{"compound": "Ni5AgSn2", "space_group": "Amm2", "method": "MACE-MPA-0 (machine-learned potential)", "lowest optical phonon at the zone centre (negative if imaginary) [cm⁻¹]": 63.77}
{"compound": "RbICl", "space_group": "P1, No. 1", "system": "constrained to the KICl lattice", "method": "r²SCAN", "lowest optical phonon at the zone centre (negative if imaginary) [cm⁻¹]": 11.82, "mean electronic relative permittivity": 3.394, "long-wavelength refractive index (mean over directions)": 1.842}
{"compound": "chalcopyrite AgInSe2", "space_group": "I-42d, No. 122", "system": "uniaxial strain ε = -3% along [110]", "method": "PET-OMAD-S (machine-learned potential)", "lowest optical phonon at the zone centre (negative if imaginary) [cm⁻¹]": 20.07}
{"compound": "Rh2PtAl3", "space_group": "P4/mmm, No. 123", "method": "GGA-PBEsol", "lowest optical phonon at the zone centre (negative if imaginary) [cm⁻¹]": 93.02}
{"compound": "GaAlNAs", "space_group": "P3m1", "method": "SevenNet-l3i5 (machine-learned potential)", "lowest optical phonon at the zone centre (negative if imaginary) [cm⁻¹]": 38.70}
{"compound": "Pd2Au3In2", "space_group": "C2/m", "method": "GGA-PBEsol", "lowest optical phonon at the zone centre (negative if imaginary) [cm⁻¹]": 57.00}
{"compound": "TiIr7", "space_group": "Fm-3m, No. 225", "method": "PET-OMat-S (machine-learned potential)", "lowest optical phonon at the zone centre (negative if imaginary) [cm⁻¹]": 96.44}
{"compound": "AgCuIn", "space_group": "I4mm, No. 107", "system": "(100) biaxial strain, ε∥ = -4.5%, ε⊥ = 0", "method": "r²SCAN", "lowest optical phonon at the zone centre (negative if imaginary) [cm⁻¹]": 131.5}